First-principles data

Formula  Symmetry  Case  Functional  Remark  Result  measured
MoTi₅  P1̄, triclinic  -  EAM (force field)  -  lowest optical-branch frequency at the BZ center (negative for an imaginary mode) 56.50 1/cm  -
IrMo₅  Cmmm, orthorhombic  -  HSE06  -  lowest optical-branch frequency at the BZ center (negative for an imaginary mode) 97.78 1/cm  -
VCrNi8  P4/m  -  GGA-PBEsol  -  lowest optical-branch frequency at the BZ center (negative for an imaginary mode) 165.2 1/cm  -
MoLaRa₂O₆  Fm3̄m, cubic  biaxially strained by -1% in the (001) plane  GGA-PBEsol  -  lowest optical-branch frequency at the BZ center (negative for an imaginary mode) -70.32 1/cm  -
wurtzite BeO  P6₃mc, hexagonal  -  GGA-PBEsol  -  lowest optical-branch frequency at the BZ center (negative for an imaginary mode) 323.7 1/cm; mean phonon thermal conductivity κ_ph at a temperature of 300 K 367.3 W/m·K; κ_L (⊥ c, 300 K) 368.9 W/m·K; κ_L,c(300 K) 364.1 W/m·K; directionally averaged lattice thermal conductivity at 300 K without isotope scattering 375.1 W/m·K  thermal conductivity = 2.5 W/(cm K) (approximate), thermal conductivity = 370 W/(m K) (bromellite, in the basal plane), thermal conductivity = 272 W/(m K) (ceramic, 300 K, 2% porosity)
ordered Na₀.₅Li₀.₅ScTe₂  I4̄, tetragonal  -  GGA-PBEsol  -  lowest optical-branch frequency at the BZ center (negative for an imaginary mode) 33.76 1/cm; average ε_∞ 5.666; mean long-wavelength refractive index 2.380; optical birefringence (extraordinary minus ordinary) 0.028  -
Zr₂S  P6₃/mmc, hexagonal  -  HSE06  -  lowest optical-branch frequency at the BZ center (negative for an imaginary mode) 89.55 1/cm  -
ordered MgSe₀.₈Te₀.₂  R3m, rhombohedral  -  r²SCAN  -  lowest optical-branch frequency at the BZ center (negative for an imaginary mode) 31.79 1/cm  -
ordered PbHf₀.₅Ti₀.₅O₃  R3, rhombohedral  -  MACE-MPA-0 (machine-learned potential)  doubtful: it relaxed to a cell whose proportions differ from the given one's by over 8%  lowest optical-branch frequency at the BZ center (negative for an imaginary mode) 72.50 1/cm  -
SnNiCa  P4/nmm, tetragonal  -  GGA-PBEsol  -  lowest optical-branch frequency at the BZ center (negative for an imaginary mode) 28.54 1/cm  -
Sn₃Pb₃Se₂Te₄  C2/m, monoclinic  +3% biaxial (010) strain at constant perpendicular cell length  SevenNet-0 (machine-learned potential)  -  lowest optical-branch frequency at the BZ center (negative for an imaginary mode) -44.25 1/cm  -
TaAuF₆  P4₂/mcm, tetragonal  -  SevenNet-0 (machine-learned potential)  -  lowest optical-branch frequency at the BZ center (negative for an imaginary mode) -35.09 1/cm  -
Ti2NbC2Si  P-6m2  -  GGA-PBEsol  -  lowest optical-branch frequency at the BZ center (negative for an imaginary mode) 89.87 1/cm; phonon-limited basal-plane resistivity at 300 K 45.18 uOhm cm; c-axis electron-phonon resistivity at 300 K 50.17 uOhm cm; λ_ep 0.684; electron MFP at 300 K 3.914 nm  -
LuSbSe  I4/mmm  -  HISS  doubtful: differences from other cells or methods may come from unequal k-meshes, smearings or other settings  lowest optical-branch frequency at the BZ center (negative for an imaginary mode) -131.2 1/cm  -
CaMnCr4Se8  F-43m  +0.5% uniaxial strain along [111]  GGA-PBEsol  -  lowest optical-branch frequency at the BZ center (negative for an imaginary mode) 73.25 1/cm  -
TaCs₃O₂S₂  Imm2, orthorhombic  external pressure of 1.5 GPa  r²SCAN  -  lowest optical-branch frequency at the BZ center (negative for an imaginary mode) -72.51 1/cm; average ε_∞ 3.113; mean long-wavelength refractive index 1.764  -
ordered Cs₁.₅Rb₀.₅Te  P4̄m2, tetragonal  biaxially strained by -0.75% in the (001) plane  GGA-PBEsol  -  lowest optical-branch frequency at the BZ center (negative for an imaginary mode) 37.95 1/cm; average ε_∞ 3.637; mean long-wavelength refractive index 1.907; optical birefringence (extraordinary minus ordinary) 0.005  -
ordered ScAl₀.₅Ga₀.₅  Fm3̄m, cubic  -  r²SCAN  -  lowest optical-branch frequency at the BZ center (negative for an imaginary mode) 183.8 1/cm  -
KIF2  P63/mmc  -1.5% biaxial strain in the (10-10) plane  WC  -  lowest optical-branch frequency at the BZ center (negative for an imaginary mode) -26.33 1/cm  -
SnZnF₆  P312, trigonal  -  GGA-PBEsol  -  lowest optical-branch frequency at the BZ center (negative for an imaginary mode) 115.5 1/cm; average ε_∞ 2.492; mean long-wavelength refractive index 1.579; optical birefringence (extraordinary minus ordinary) 0.023  -
Sn₃Si₅GeC₃  Cm, monoclinic  biaxially strained by -3% in the (001) plane  PET-OMAD-S (machine-learned potential)  -  lowest optical-branch frequency at the BZ center (negative for an imaginary mode) 96.07 1/cm  -
AgBO₂  I4̄2d, tetragonal  -  r²SCAN  -  lowest optical-branch frequency at the BZ center (negative for an imaginary mode) 108.1 1/cm; mean phonon thermal conductivity κ_ph at a temperature of 300 K 8.382 W/m·K; κ_L (⊥ c, 300 K) 8.496 W/m·K; κ_L,c(300 K) 8.152 W/m·K; directionally averaged lattice thermal conductivity at 300 K without isotope scattering 8.480 W/m·K  -
CoIrNb  P6₃/mmc, hexagonal  external pressure of 4 GPa  PET-OMAD-S (machine-learned potential)  -  lowest optical-branch frequency at the BZ center (negative for an imaginary mode) 114.2 1/cm  -
KHI₂  I4/mcm, tetragonal  -  r2SCAN+D4  -  lowest optical-branch frequency at the BZ center (negative for an imaginary mode) 30.18 1/cm; average ε_∞ 3.389; mean long-wavelength refractive index 1.841; optical birefringence (extraordinary minus ordinary) -0.270  -